1. Cs2NaAsBr6 [Fm-3m, cubic]: r²SCAN+rVV10 D_calc 4.22 g/cc, E_compound − E_competing phases 25 meV/atom, cohesive energy per atom 2.87 eV per atom
2. amorphous Si24S53Se13Te10: r²SCAN+rVV10 (remark: a learned potential made the glass) material density 2.640 g/cc, Young's modulus (Y) 12.347 GPa, average number of nearest neighbors per atom 2.500, mean bond length 2.216 angstrom, formation energy -0.413 eV per atom
3. BaGa(BO3)F2 [P6_3/m, hexagonal]: r²SCAN D_calc 5.08 g/cc, E_compound − E_competing phases -17 meV/atom, cohesive energy per atom 5.72 eV per atom
4. Ag2MgSnTe4 [I-42m, tetragonal]: r²SCAN D_calc 5.36 g/cc, E_compound − E_competing phases 8 meV/atom, cohesive energy per atom 2.85 eV per atom
5. Th2O2S [P-3m1, trigonal]: r²SCAN D_calc 9.62 g/cc, E_compound − E_competing phases 42 meV/atom, cohesive energy per atom 7.39 eV per atom, N(EF) 0.39 per eV per atom
6. Hf2Bi2N [R-3m, rhombohedral]: vdW-DF-cx D_calc 12.49 g/cc, E_compound − E_competing phases 89 meV/atom, N(EF) 0.37 per eV per atom
7. LiHfIrSi [F-43m, cubic]: HSE06 D_calc 11.73 g/cc, mean NN distance 2.652 angstrom, a-axis length 6.124 angstrom, average Hf-site bond length (8 nearest neighbors) 2.652 angstrom
8. Ti4CO [I4_1md, tetragonal]: r²SCAN D_calc 4.82 g/cc, E_compound − E_competing phases 5 meV/atom, cohesive energy per atom 6.25 eV per atom, N(EF) 0.35 per eV per atom
9. Ni2CuIn5 [Imm2, orthorhombic]: r²SCAN D_calc 7.960 g/cc, mean NN distance 2.715 angstrom, a-axis length 3.074 angstrom, b 4.214 angstrom, unit cell dimension c 24.32 angstrom, average In-site bond length (12 nearest neighbors) 3.132 angstrom
10. Sc2SnSe5 [P-1, triclinic]: r²SCAN+rVV10 D_calc 4.86 g/cc, E_compound − E_competing phases 78 meV/atom, cohesive energy per atom 4.50 eV per atom
11. LaFe2SbO6 [Cmc2_1, orthorhombic]: r²SCAN+U D_calc 6.30 g/cc, E_compound − E_competing phases 85 meV/atom
12. Ta4Co5Sb5 [I-4]: r²SCAN D_calc 10.66 g/cc, E_compound − E_competing phases -132 meV/atom, cohesive energy per atom 5.18 eV per atom
13. HgZnGa4O8 [F-43m]: r²SCAN D_calc 7.22 g/cc, E_compound − E_competing phases 49 meV/atom, cohesive energy per atom 4.33 eV per atom
14. La2MgMoO6 [P2_1/c, monoclinic]: r²SCAN D_calc 6.48 g/cc, E_compound − E_competing phases 22 meV/atom, cohesive energy per atom 6.34 eV per atom
15. Ba2CdF6 [I4/mmm, tetragonal]: HSE06 D_calc 5.405 g/cc, mean NN distance 2.373 angstrom, a-axis length 4.411 angstrom, average Cd-site bond length (6 nearest neighbors) 2.195 angstrom
16. TmCo3Be2 [P6/mmm]: r²SCAN D_calc 8.24 g/cc, E_compound − E_competing phases -11 meV/atom, N(EF) 0.42 per eV per atom
17. Ag4PtSe3 [R-3, rhombohedral]: r²SCAN+rVV10 D_calc 9.04 g/cc, E_compound − E_competing phases 39 meV/atom, cohesive energy per atom 3.54 eV per atom, N(EF) 0.13 per eV per atom
18. MnC6O2N6H8 [C2/m, monoclinic]: r²SCAN+rVV10 D_calc 1.66 g/cc
19. ordered Ta0.5Nb1.5Ru [Amm2, orthorhombic]: r²SCAN D_calc 11.08 g/cc, mean NN distance 2.748 angstrom, a-axis length 4.520 angstrom, b 4.522 angstrom, unit cell dimension c 9.701 angstrom, mean interatomic distance between tantalum and its 14 nearest neighbouring atoms 2.967 angstrom
20. Na2Mn2S3 [C2/c, monoclinic]: r²SCAN D_calc 2.83 g/cc, E_compound − E_competing phases -22 meV/atom, cohesive energy per atom 3.74 eV per atom
21. Na2MgIn [F-43m, cubic]: r²SCAN D_calc 3.05 g/cc, E_compound − E_competing phases 10 meV/atom, cohesive energy per atom 1.69 eV per atom, N(EF) 0.40 per eV per atom
22. scheelite-type holmium chromate: r²SCAN+U D_calc 6.75 g/cc, E_compound − E_competing phases 10 meV/atom
23. Th7UCo4Si10 [Amm2, orthorhombic]: r²SCAN D_calc 8.58 g/cc, E_compound − E_competing phases 83 meV/atom, cohesive energy per atom 5.78 eV per atom, N(EF) 0.53 per eV per atom
24. Ca5Zr3Ge7TeO28 [P2/m, monoclinic]: r²SCAN D_calc 5.40 g/cc, E_compound − E_competing phases 10 meV/atom, cohesive energy per atom 5.65 eV per atom
25. Si0.63Al0.37Ox glass: r²SCAN+rVV10 (remark: a learned potential made the glass) material density 2.36 g/cc
26. MnPd7 [Fm-3m, cubic]: r²SCAN D_calc 11.13 g/cc, E_compound − E_competing phases -1 meV/atom, cohesive energy per atom 4.19 eV per atom, N(EF) 1.10 per eV per atom
27. ErMo15C8 [Cm, monoclinic]: r²SCAN D_calc 9.24 g/cc, E_compound − E_competing phases 54 meV/atom, N(EF) 0.53 per eV per atom
28. La6AlTe2 [P-62m, hexagonal]: r²SCAN+rVV10 D_calc 6.40 g/cc
29. CaBi3 [Cmcm]: r²SCAN+rVV10 D_calc 8.82 g/cc
30. SiScOx glass (Si:Sc = 87:13): a learned potential mass density ρm 2.323 g/cc, total atomic number density 67.039 atoms/nm³, ⟨CN_cation⟩ 4.139
31. double perovskite barium nickel tungstate: r²SCAN+U D_calc 7.70 g/cc, E_compound − E_competing phases -31 meV/atom
32. CuAs2O6 [C2/c, monoclinic]: r²SCAN (remark: elastically unstable) D_calc 4.48 g/cc